First-principles data

monoclinic Y3Pt4Ga7 (No. 12); DFT-r2SCAN; E above hull: 22 meV atom⁻¹; cohesion energy: 4.89 eV per atom; electronic density of states at the Fermi level N(EF): 0.43 per eV per atom; band value of the electronic specific heat coefficient: 14.3 mJ/(mol K²); crystallographic density Dx: 10.01 g/cm3; ΔEf with SOC: -0.954 eV per atom
Ti2Si (I4/mcm); r2SCAN, quasi-harmonic to first order, at constant pressure, with the electrons' part, if any; r2SCAN isobaric heat capacity at 300 K: 66.6 J/(mol K)
rhombohedral Eu2AsI (No. 166); r2SCAN+rVV10; E above hull: 0.0 meV atom⁻¹; cohesion energy: 4.00 eV per atom; electronic density of states at the Fermi level N(EF): 0.33 per eV per atom; band value of the electronic specific heat coefficient: 3.12 mJ/(mol K²); crystallographic density Dx: 6.49 g/cm3; ΔEf with SOC: -1.671 eV per atom
hexagonal BaLa4Si3O13 (No. 173); r2SCAN, quasi-harmonic to first order, at constant pressure, with the electrons' part, if any; r2SCAN isobaric heat capacity at 300 K: 393 J/(mol K)
tetragonal CoPdPt2N (No. 123), on the lattice of CoPdNi2N; PBEsol+DMFT; electronic specific heat coefficient: 35.385 mJ/(mol K²)
triclinic CuVO3F (No. 2); DFT-r2SCAN; 50 K vibrational entropy: 6.0 J/(mol K); 100 K vibrational entropy: 25.8 J/(mol K); 200 K vibrational entropy: 72.6 J/(mol K); 298 K vibrational entropy: 113.4 J/(mol K); 600 K vibrational entropy: 202.2 J/(mol K); 1000 K vibrational entropy: 274.8 J/(mol K)
hexagonal Zr5CuBi3 (No. 193); DFT-r2SCAN; CV at 50 K: 83.7 J/(mol K); CV at 100 K: 164.7 J/(mol K); CV at 200 K: 206.1 J/(mol K); CV at 298 K: 216.0 J/(mol K); CV at 600 K: 222.3 J/(mol K); CV at 1000 K: 224.1 J/(mol K)
MnPtAuZn (P4mm); DFT-r2SCAN; E above hull: 8 meV atom⁻¹; cohesion energy: 3.94 eV per atom; electronic density of states at the Fermi level N(EF): 0.27 per eV per atom; band value of the electronic specific heat coefficient: 2.52 mJ/(mol K²); crystallographic density Dx: 14.02 g/cm3; ΔEf with SOC: -0.482 eV per atom
orthorhombic Mg3TiPt4 (No. 51); DFT-r2SCAN; E above hull: 5 meV atom⁻¹; cohesion energy: 5.00 eV per atom; electronic density of states at the Fermi level N(EF): 0.36 per eV per atom; band value of the electronic specific heat coefficient: 6.72 mJ/(mol K²); crystallographic density Dx: 12.06 g/cm3; ΔEf with SOC: -0.906 eV per atom
Cs3B6H12Se4Br (P63mc); DFT-r2SCAN; CV at 50 K: 138 J/(mol K); CV at 100 K: 203 J/(mol K); CV at 200 K: 283 J/(mol K); CV at 298 K: 351 J/(mol K); CV at 600 K: 476 J/(mol K); CV at 1000 K: 554 J/(mol K)
monoclinic Ti4Co2Zn5 (No. 10); DFT-r2SCAN; E above hull: 108 meV atom⁻¹; cohesion energy: 3.45 eV per atom; electronic density of states at the Fermi level N(EF): 0.57 per eV per atom; band value of the electronic specific heat coefficient: 14.9 mJ/(mol K²); crystallographic density Dx: 6.56 g/cm3
tetragonal YMn4C4 (No. 87); r2SCAN, harmonic; r²SCAN minimum phonon frequency (negative if imaginary, otherwise set to 0): 0 cm^-1; highest frequency in the r²SCAN phonon dispersion: 751 cm^-1; average phonon frequency ⟨ω⟩ calculated with r2SCAN: 373 cm^-1; r2SCAN first phonon gap ω_top/ω_bottom (no gap = 1): 1.17; r2SCAN zero-point vibrational energy: 69.4 meV atom⁻¹; harmonic vibrational entropy at 298 K from r2SCAN: 162.9 J/(mol K)
monoclinic MgMnO(PO4) (No. 9); r2SCAN+U; 50 K vibrational entropy: 5.6 J/(mol K); 100 K vibrational entropy: 26.4 J/(mol K); 200 K vibrational entropy: 78.4 J/(mol K); 298 K vibrational entropy: 125.6 J/(mol K); 600 K vibrational entropy: 235.2 J/(mol K); 1000 K vibrational entropy: 328.8 J/(mol K)
ScRhAu2 (P4/mmm); DFT-r2SCAN; E above hull: 0.0 meV atom⁻¹; cohesion energy: 4.80 eV per atom; electronic density of states at the Fermi level N(EF): 0.18 per eV per atom; band value of the electronic specific heat coefficient: 1.64 mJ/(mol K²); crystallographic density Dx: 13.59 g/cm3; ΔEf with SOC: -0.750 eV per atom
tetragonal Cu2ZnIn (No. 123); DFT-r2SCAN; E above hull: 77 meV atom⁻¹; cohesion energy: 2.93 eV per atom; electronic density of states at the Fermi level N(EF): 0.17 per eV per atom; band value of the electronic specific heat coefficient: 1.56 mJ/(mol K²); crystallographic density Dx: 8.81 g/cm3
rhombohedral V2WNb2 (No. 166); PBEsol+DMFT; electronic specific heat coefficient: 18.930 mJ/(mol K²)